| crystal | space group | theory | direct-transition absorption onset at α = 1 × 10⁴ cm⁻¹ [eV] | calculated onset–gap separation (E_onset − E_gap) [eV] | direct absorption coefficient at 589 nm [per μm] | maximum theoretical PV efficiency for a 0.5-micrometer-thick absorber (direct absorption only) [%] |
|---|---|---|---|---|---|---|
| CaAgBiF6 | P42nm | r2SCAN shifted to the HSE06 gap + spin-orbit coupling | 4.55 | 0.04 | 0.00 | 0.0 |
| C13H15AlN2 | P-1 | r2SCAN+rVV10 shifted to the HSE06 gap | 2.92 | 0.08 | 0.00 | 5.0 |